Crystal & Symmetry & Case & Method & Result \\
\hline
Zr6C2N & P4_2/mnm, No. 136 & - & r2SCAN+rVV10 & bulk modulus B 170 GPa \\
gallium phosphide & - & Br_i migration, charge state +1 & r2SCAN & E_m (3D) 1.06 eV \\
HfTi3C2N2 & Pmmm, No. 47 & biaxially strained by +1% in the (001) plane & MACE-MPA-0 (machine-learned potential) & average volume per atom 10.6 Å³ per atom \\
CoPt2Al4 & R-3m & +2.4% biaxial strain in the (0001) plane, other dimensions held & r2SCAN & lowest zone-center optical phonon frequency (negative if imaginary) 75.96 cm^-1 \\
Ca2MnIr2 & Immm, No. 71 & - & r2SCAN & average volume per atom 20.7 Å³ per atom \\
RbMgAlSb2 & C2/m, No. 12 & - & r2SCAN+rVV10 & energy above hull (E_hull) 32 meV/atom; cohesive energy of the solid 2.90 eV per atom; crystallographic density D_x 3.92 g/cm3; energy of formation including the spin-orbit interaction -0.504 eV per atom \\
TlGdSe2 & R-3m & - & r2SCAN+rVV10 & average volume per atom 29.1 Å³ per atom \\
NaEuAs2O7 & C2, No. 5 & - & HSE06 & calculated bandgap energy 3.85 eV \\
BeCN2 & I-4m2, No. 119 & - & r2SCAN & wavenumber ν̃ of the most intense IR line 2151 cm^-1; integrated intensity of the strongest infrared absorption band 2485 km/mol; total intensity of the IR-active modes 5028 km/mol; maximum polar LO phonon wavenumber 2307 cm^-1 \\
RbLiRuCl6 & P312 & - & r2SCAN+rVV10 & effective valence band density of states (300 K) 2.7e+20 per cm³; VB1–VB2 splitting in the spin channel of the VBM 1.24 eV; ΔE to VB top of opposite spin 0.59 eV \\
LaSc2NbS6 & Cmcm, No. 63 & - & r2SCAN+rVV10 & E_form -2.04 eV per atom \\
Sc5As2P2 & Cmce, No. 64 & - & r2SCAN & net magnetization 0.14 T; DOS spin polarization at E_F 5 % \\